Simulation summary

Zn4AgSc in P6_3mc; DFT-HSE06 (remark: doubtful); energy of mixing ΔE_mix (reference states: ScZn2 and AgZn2, both in space group P63/mmc): -0.577 meV per atom